Computed values

Crystal & Symmetry & Functional & Result \\
\hline
C2 Ca1 Cd1 O6 & R$\bar{3}$ & rVV10 & cell volume (hexagonal axes, Z = 3) 363.4 Å³ \\
ordered BaYAgSe$_{0.5}$S$_{2.5}$ & Cm & r2SCAN & cell volume (24 atoms) 606.2 Å³; volume per atom 25.26 Å³ \\
HfAgInSn & Pmmm & r²SCAN+SOC & cell volume 82.74 Å³; number of atoms in the cell 4; volume per atom 20.68 Å³ \\
Co3PdB2 & Fmm2 & PET-OMat-S (machine-learned potential) & cell volume 228.9 Å³; number of atoms in the cell 24 \\
Sb2RhCoO6 & P4mm & LDA & cell volume (10 atoms) 112.9 Å³ \\
MgInGaSe4 & I-4 & r²SCAN+rVV10 & cell volume 369.2 Å³; number of formula units Z 2 \\
tin selenide & P4/nmm & rev-vdW-DF2 & cell volume (4 atoms) 110.0 Å³; volume per atom 27.49 Å³ \\
MgY2GeS6 & P-6m2 & LDA & cell volume 223.4 Å³; number of atoms in the cell 10; volume per atom 22.34 Å³ \\
Ir1 Rh4 V1 & Cmmm & vdW-DF-cx & cell volume 162.9 Å³; number of atoms in the cell 12; volume per atom 13.58 Å³ \\
VAgGa2 & P4/mmm & rMS-RPBEl & cell volume (4 atoms) 60.82 Å³; volume per atom 15.20 Å³ \\
Al1 Cu4 Ti1 & Cmmm & r2SCAN & cell volume 152.1 Å³; number of atoms in the cell 12 \\
Nb2Cu2GeSi & P4mm & r2SCAN & cell volume 85.98 Å³; number of atoms in the cell 6 \\
Ge2 S5 Se1 Te1 & Cm & rev-vdW-DF2 & cell volume 399.6 Å³; number of formula units Z 2 \\
Bi1 Mo1 O4 & P2$_1$/c & r2SCAN & cell volume 331.4 Å³; number of formula units Z 4 \\
Co2 Mn2 O8 Sr1 & R$\bar{3}$ & PBE+U & cell volume (hexagonal axes) 476.6 Å³; number of formula units Z 3 \\
Ge1 Sn7 & P$\bar{4}$3m & GFN1-xTB (tight binding) & cell volume 261.3 Å³; number of formula units Z 1 \\
Cd1 Na1 Rb1 Te2 & P2/c & MACE-MPA-0 (machine-learned potential) & cell volume (Z = 2) 386.3 Å³; volume per atom 38.63 Å³ \\
magnesium germanium nitride & P3m1 & PBEsol & cell volume (4 atoms) 48.12 Å³; volume per atom 12.03 Å³ \\
Er6Ni2Sn & Immm & r2SCAN & cell volume (Z = 4) 877.7 Å³; volume per atom 24.38 Å³ \\
In4ScAlN6 & P3m1 & r2SCAN & cell volume 174.3 Å³; number of formula units Z 1 \\
barium titanium selenide & P4mm & MACE-MPA-0 (machine-learned potential) & cell volume 133.0 Å³; number of atoms in the cell 5 \\
B1 In1 P1 Sb1 & R3m & r2SCAN & cell volume (hexagonal axes, 12 atoms) 263.1 Å³ \\
Ca3 Mg7 Pt4 & C2/m & r2SCAN & cell volume (28 atoms) 598.4 Å³ \\
Fe3Co7 & C2/m & r²SCAN+rVV10 & cell volume 222.4 Å³; number of formula units Z 2 \\